* sodalite-type Sr4Al6O12Te: r2SCAN meta-GGA stiffness coefficient c11 123 GPa, stiffness coefficient c12 70.2 GPa, stiffness coefficient c44 49.6 GPa